Computed values

half-Heusler SnNiTi by PBE -> ΔHf -0.5 eV atom⁻¹
PdPtPo2 in P-3m1 by r²SCAN+rVV10 -> ΔHf -0.2 eV atom⁻¹